Calculated properties

r²SCAN+rVV10 gives Sr2GeSe4(100) [Ama2] on Ta3N5(001) [Cmcm], coincidence cell 2 an interface separation energy of 0.909 J m⁻², a shortest interfacial contact distance of 2.60 Å and an interface dipole barrier of -0.643 eV.